r2SCAN run on KLiTiF6 in P312 finished: centroid of the K-projected phonon DOS = 124 cm^-1, centroid of the Li-projected phonon DOS = 340 cm^-1, centroid of the Ti-projected phonon DOS = 361 cm^-1, centroid of the F-projected phonon DOS = 287 cm^-1
r2SCAN run on Y2O2(SO4) (yttrium oxysulphate) in C2/c finished: centroid of the Y-projected phonon DOS = 183 cm^-1, centroid of the S-projected phonon DOS = 698 cm^-1, centroid of the O-projected phonon DOS = 489 cm^-1
r²SCAN+U run on ScCrV2O6 in P1 finished: centroid of the Sc-projected phonon DOS = 282 cm^-1, centroid of the Cr-projected phonon DOS = 303 cm^-1, centroid of the V-projected phonon DOS = 290 cm^-1, centroid of the O-projected phonon DOS = 454 cm^-1
r2SCAN run on B19 MoPt finished: centroid of the Mo-projected phonon DOS = 192 cm^-1, centroid of the Pt-projected phonon DOS = 136 cm^-1
r2SCAN run on fluoride garnet Na1.5Li1.5InF6 finished: centroid of the Na-projected phonon DOS = 162 cm^-1, centroid of the Li-projected phonon DOS = 452 cm^-1, centroid of the In-projected phonon DOS = 181 cm^-1, centroid of the F-projected phonon DOS = 272 cm^-1
r2SCAN run on Nowotny–Juza lithium zinc phosphide finished: centroid of the Li-projected phonon DOS = 358 cm^-1, centroid of the Zn-projected phonon DOS = 138 cm^-1, centroid of the P-projected phonon DOS = 272 cm^-1
r2SCAN run on La3In5O12 in Ia-3d finished: centroid of the La-projected phonon DOS = 130 cm^-1, centroid of the In-projected phonon DOS = 171 cm^-1, centroid of the O-projected phonon DOS = 392 cm^-1
r2SCAN run on ScSe2 in C2/m finished: centroid of the Sc-projected phonon DOS = 195 cm^-1, centroid of the Se-projected phonon DOS = 145 cm^-1
r²SCAN+U run on YMnO3 in P63cm finished: centroid of the Y-projected phonon DOS = 198 cm^-1, centroid of the Mn-projected phonon DOS = 252 cm^-1, centroid of the O-projected phonon DOS = 428 cm^-1
r²SCAN+U run on BaFeSn2F8 in P-1 finished: centroid of the Ba-projected phonon DOS = 88 cm^-1, centroid of the Fe-projected phonon DOS = 196 cm^-1, centroid of the Sn-projected phonon DOS = 132 cm^-1, centroid of the F-projected phonon DOS = 231 cm^-1
r²SCAN+rVV10 run on C7H6CuN4 in Cmcm finished: centroid of the Cu-projected phonon DOS = 223 cm^-1, centroid of the C-projected phonon DOS = 867 cm^-1, centroid of the N-projected phonon DOS = 745 cm^-1, centroid of the H-projected phonon DOS = 1642 cm^-1
r2SCAN run on ScCuSi in P-62m finished: centroid of the Sc-projected phonon DOS = 224 cm^-1, centroid of the Cu-projected phonon DOS = 147 cm^-1, centroid of the Si-projected phonon DOS = 300 cm^-1
r2SCAN run on CaNbO4 in P-1 finished: centroid of the Ca-projected phonon DOS = 213 cm^-1, centroid of the Nb-projected phonon DOS = 264 cm^-1, centroid of the O-projected phonon DOS = 439 cm^-1